First-principles data

## Mg3Zn3GeSe8 [C2/m]
AM05 results
N(E) within ~0.4 eV of EF: 0.293 states/eV per atom

## Sr(NO3)2 [Pa-3], N and O on each other's sites, charge: 0
r2SCAN meta-GGA results
ΔE for site exchange of a nearby atom pair: 7.24 eV

## orthorhombic TaCu2RbTe4 [Ama2], temperature: 300, bands: hse06, carriers: electrons, doping: 19
AMSET without the carriers' screening of phonons (r²SCAN's bands fitted to HSE06's, with spin-orbit coupling) results
electron mobility at 300 K (AMSET): 4 cm²/(V s)
AMSET electron mobility along the second-best axis at 300 K: 4 cm²/(V s)
POP share of the total electron scattering rate at 300 K (pure crystal): 98 %
electron POP scattering rate at 300 K (undoped crystal): 194.7 per ps
electron mobility at n = 10¹⁹ cm⁻³ and 300 K (AMSET): 4 cm²/(V s)
electrical conductivity σ calculated with AMSET for 10¹⁹ cm⁻³ electron doping at 300 K: 6 S/cm

## monoclinic RhY2SrO6 [P2_1/c]
r2SCAN meta-GGA results
E(VB) − E(VB−1) in the spin channel of the valence-band maximum: 0.00 eV

## tetragonal Au5AgNb4 [P4/mmm]
r2SCAN meta-GGA results
dNN(Ag–Ag): 2.89 angstrom
dNN(Au–Au): 2.89 angstrom
NN Nb–Au separation: 2.89 angstrom
dNN(Nb–Nb): 2.89 angstrom

## C49 zirconium disilicide (010) on top of rhombohedral barium hexafluorogermanate (10-10)
r²SCAN+rVV10 results
minimum distance across the interface d_min: 2.51 angstrom

## tetragonal MgNa2GeO4 [I-4]
r2SCAN meta-GGA results
ΔHf: -2.20 eV per atom

## rhombohedral Zn3Hg2S5 [R3m]
PET-OMat-S (machine-learned potential) results
wavenumber of the lowest-lying optical phonon at the Brillouin zone centre (negative if imaginary): 24.95 cm^-1

## rhombohedral scandium(III) selenide [R-3]
HSE06 hybrid DFT results
calculated min. direct gap: 2.09 eV
calculated energy gap including spin-orbit interaction: 1.68 eV
calculated direct gap Eg,dir with spin-orbit coupling included: 1.93 eV
measured: Sc2Se3 (Fddd): band gap = 2.13 eV

## orthorhombic CdCu2GeSe2S2 [Fmm2], F replacing Se (FSe), in the growth environment that most promotes this defect
r²SCAN with HSE06 band edges results
defect formation energy ΔHD,q (q = +1, EF = EV): 0.56 eV
defect formation energy ΔHD,q (q = -1, EF = EV): 2.17 eV

## Cs2Sr2PBi [P4mm], +3% biaxial strain in the (100) plane
r2SCAN meta-GGA results
wavenumber of the lowest-lying optical phonon at the Brillouin zone centre (negative if imaginary): 18.82 cm^-1

## I-Cu2WS4 [I-42m], interstitial Cu
r²SCAN+rVV10 with HSE06 band edges results
ε(0/1+) − Ev: 1.75 eV
Ec − ε(0/1+): 0.58 eV

## Am2Hf2O7 [Fd-3m]
r2SCAN meta-GGA results
ΔHf: -3.60 eV per atom

## trigonal PtFeF6 [P-31c]
MACE-MPA-0 (machine-learned potential) results
isotropic shear modulus μ (Hill approximation): 19.07 GPa
Hill Young's modulus EH: 50.38 GPa
elastic modulus C11: 59.33 GPa
elastic modulus C12: 29.93 GPa
elastic modulus C13: 44.67 GPa
elastic modulus C33: 85.80 GPa

## monoclinic CoKRb2F6 [C2/m]
r²SCAN+U results
remark: has imaginary modes
lowest phonon frequency ω_min (imaginary shown as negative): -21 cm^-1
maximum phonon frequency: 549 cm^-1
maximum longitudinal phonon frequency at the Gamma point: 549 cm^-1

## monoclinic Ba2AgB2O6 [C2/m]
r2SCAN meta-GGA results
EFG Vzz (Ag): 10.3 ×10²¹ V/m²
asymmetry parameter η of the Ag EFG tensor: 0.46
EFG Vzz (Ba): 8.41 ×10²¹ V/m²
asymmetry parameter η of the Ba EFG tensor: 0.17
magnitude of e²qQ/h at the Ba site: 48.0 MHz
highest zero-field quadrupole resonance frequency of the Ba nuclei: 24.1 MHz

## orthorhombic In2Ga2NiLu3Ge [Amm2]
r2SCAN meta-GGA results
volumetric mass density: 9.594 g/cm³
average distance from each atom to its closest neighbor: 2.716 angstrom
cell length a: 4.149 angstrom
b-axis length: 12.15 angstrom
unit cell dimension c: 7.039 angstrom
Ge–neighbour distance averaged over the 12 closest atoms: 2.981 angstrom

## orthorhombic Ga2MnBa4S6F4 [Cmce]
r2SCAN meta-GGA results
rms displacement of F along the a axis at 298 K: 0.114 angstrom
root-mean-square displacement of fluorine atoms along b at 298 K: 0.110 angstrom
root-mean-square displacement of fluorine along the c axis at 298 K: 0.115 angstrom

## hexagonal Pd2RhMg3Y3 [P-62m]
r2SCAN meta-GGA results
EFG Vzz (Rh): 2.48 ×10²¹ V/m²
asymmetry parameter η of the Rh EFG tensor: 0.00
EFG Vzz (Pd): 6.22 ×10²¹ V/m²
asymmetry parameter η of the Pd EFG tensor: 0.00
magnitude of e²qQ/h at the Pd site: 99.2 MHz
highest zero-field quadrupole resonance frequency of the Pd nuclei: 29.8 MHz

## tetragonal PdVNb6 [I4/mmm]
r2SCAN meta-GGA results
magnitude of e²qQ/h at the Pd site: 23.7 MHz
highest zero-field quadrupole resonance frequency of the Pd nuclei: 7.11 MHz

## ErNi3Al9 [R32]
r2SCAN meta-GGA results
EFG Vzz (Ni): 0.80 ×10²¹ V/m²
asymmetry parameter η of the Ni EFG tensor: 0.38
magnitude of e²qQ/h at the Ni site: 3.12 MHz
highest zero-field quadrupole resonance frequency of the Ni nuclei: 1.60 MHz

## Rb4Y3PuTe8 [R-3m]
r²SCAN+rVV10 results
average volume per atom: 37.2 Å3/atom

## orthorhombic vanadium tetrafluoride [Pmna]
r²SCAN+U+rVV10 results
sliding energy barrier: 3.06 meV Å⁻²
interlayer sliding barrier (at the harder gap if there are two): 3.06 meV Å⁻²

## LiZn3 [R32]
DFT (PBEsol) results
resistivity of a square wire of width 8 nm at 300 K: 18.2 μΩ-cm

## hexagonal Al9Ir2Ba [P6/mmm]
r2SCAN meta-GGA results
ρ × λ (worst axis): 48.1 ×10⁻¹⁶ Ω m²

## monoclinic FeEu2SbO6 [C2/m]
r²SCAN+U results
Js: 0.83 T
spin polarisation P(EF): 100 %

## orthorhombic Mg2AsN3 [Cmc2_1], missing N atom (VN), 8b lattice site, (x, y, z) = (0.15, 0.19, 0.41), host decomposition phases as chemical reservoirs
r²SCAN with HSE06 band edges results
remark: further charges may be stable
defect formation energy ΔHD,q (q = +3, EF = EV): -0.47 eV
defect formation energy ΔHD,q (q = +2, EF = EV): -0.85 eV
defect formation energy ΔHD,q (q = +1, EF = EV): -0.73 eV
defect formation energy ΔHD,q (q = -1, EF = EV): 6.96 eV

## monoclinic AuGeAs [C2], positive charge carriers (holes)
r²SCAN+SOC results
remark: The undoped crystal's own electrons and holes change the coefficient by 10 μV/K or more up to 10¹⁹ per cm³ at 600 K and up to 10²⁰ at 900 K, and the second set's often at heavier doping and lower temperature too. Those values hang on the gap, and on giving electrons and holes the same relaxation time. r2SCAN usually makes a gap too narrow. HSE06 gives these bands a gap of 0.46 eV
thermopower S with 1e+18 carriers/cm³ at 300 K: 433 uV/K
thermopower S with 1e+19 carriers/cm³ at 300 K: 246 uV/K
thermopower S with 1e+20 carriers/cm³ at 300 K: 98 uV/K
thermopower S with 1e+21 carriers/cm³ at 300 K: 42 uV/K

## monoclinic V4SrO10 [Cm]
r²SCAN+U results
average volume per atom: 12.8 Å3/atom

## monoclinic K3NpO6 [P2_1/c]
r²SCAN shifted to the HSE06 gap results
calculated optical absorption onset relative to Eg: 0.12 eV
direct absorption edge (α = 10 μm⁻¹): 2.62 eV
direct-transition absorption coefficient α(589 nm): 0.00 per μm
ideal solar cell efficiency for a 0.5 μm thick absorber with direct absorption only: 6.6 %

## CaPdF5 [C2/c]
r²SCAN and HSE06 results
frequency of the strongest IR mode: 568 cm^-1
IIR of the strongest band: 654 km/mol
ΣI_IR: 2147 km/mol
highest polar longitudinal optical phonon frequency: 679 cm^-1

## monoclinic Lu14Si14O47 [C2/m]
HSE06 hybrid DFT results
calculated band-gap energy: 5.29 eV